DFT results

| crystal | space group | method | result | measured |
|---|---|---|---|---|
| Sr2PdAgP2 | P-6m2 | r2SCAN meta-GGA | energy above hull 8 meV/atom; cohesive energy 3.88 eV/atom; states at Fermi level 0.20 per eV per atom; unenhanced Sommerfeld coefficient 2.82 mJ/(mol K²); density 5.51 g/cm³ | - |
| Nb2TaTe6 | C2/m, No. 12 | r2SCAN+rVV10 | energy above hull 10 meV/atom; cohesive energy 4.60 eV/atom; states at Fermi level 0.35 per eV per atom; unenhanced Sommerfeld coefficient 7.47 mJ/(mol K²); density 7.85 g/cm³; formation energy with spin-orbit coupling -0.497 eV/atom | - |
| Mo3Nb3W2 | Immm, No. 71 | r2SCAN meta-GGA | energy above hull 51 meV/atom; cohesive energy 6.58 eV/atom; states at Fermi level 0.48 per eV per atom; unenhanced Sommerfeld coefficient 9.04 mJ/(mol K²); density 11.79 g/cm³; formation energy with spin-orbit coupling -0.059 eV/atom | - |
| InTiZn | P6_3/mmc, No. 194 | r2SCAN meta-GGA | energy above hull 99 meV/atom; cohesive energy 3.03 eV/atom; states at Fermi level 0.26 per eV per atom; unenhanced Sommerfeld coefficient 1.86 mJ/(mol K²); density 7.15 g/cm³ | - |
| Al4Co3Pt | P4/mmm, No. 123 | r2SCAN meta-GGA | energy above hull 2 meV/atom; cohesive energy 4.96 eV/atom; states at Fermi level 0.22 per eV per atom; unenhanced Sommerfeld coefficient 4.16 mJ/(mol K²); density 8.10 g/cm³; formation energy with spin-orbit coupling -0.673 eV/atom | - |
| BiInS2 | P3m1, No. 156 | r2SCAN+rVV10 | energy above hull 58 meV/atom; cohesive energy 3.36 eV/atom; states at Fermi level 0.15 per eV per atom; unenhanced Sommerfeld coefficient 1.40 mJ/(mol K²); density 6.52 g/cm³; formation energy with spin-orbit coupling -0.520 eV/atom | - |
| Ag2Ca2In | Immm, No. 71 | r2SCAN meta-GGA | energy above hull 0.0 meV/atom; cohesive energy 2.88 eV/atom; states at Fermi level 0.42 per eV per atom; unenhanced Sommerfeld coefficient 4.90 mJ/(mol K²); density 5.41 g/cm³ | - |
| Hf6In5Nb | Cmmm, No. 65 | r2SCAN meta-GGA | energy above hull 23 meV/atom; cohesive energy 4.93 eV/atom; states at Fermi level 0.56 per eV per atom; unenhanced Sommerfeld coefficient 15.7 mJ/(mol K²); density 11.36 g/cm³; formation energy with spin-orbit coupling -0.216 eV/atom | - |
| Ni2MnAl | Fm-3m | r2SCAN meta-GGA | energy above hull 0.0 meV/atom; cohesive energy 4.53 eV/atom; states at Fermi level 0.77 per eV per atom; unenhanced Sommerfeld coefficient 7.24 mJ/(mol K²); density 6.91 g/cm³ | - |
| IrMnRh6 | P4/mmm, No. 123 | r2SCAN meta-GGA | energy above hull 10 meV/atom; cohesive energy 5.50 eV/atom; states at Fermi level 0.96 per eV per atom; unenhanced Sommerfeld coefficient 18.08 mJ/(mol K²); density 13.01 g/cm³; formation energy with spin-orbit coupling -0.127 eV/atom | - |
| BaSn2Zn2 | P4/nmm, No. 129 | r2SCAN meta-GGA | energy above hull 0.0 meV/atom; cohesive energy 2.77 eV/atom; states at Fermi level 0.25 per eV per atom; unenhanced Sommerfeld coefficient 2.95 mJ/(mol K²); density 6.56 g/cm³; formation energy with spin-orbit coupling -0.468 eV/atom | density 6.63 g/cm³ (CaBe2Ge2 type, measured density) |
| Ir4Ni5Si4 | I4/m, No. 87 | r2SCAN meta-GGA | energy above hull 95 meV/atom; cohesive energy 5.86 eV/atom; states at Fermi level 0.58 per eV per atom; unenhanced Sommerfeld coefficient 17.8 mJ/(mol K²); density 12.54 g/cm³; formation energy with spin-orbit coupling -0.432 eV/atom | - |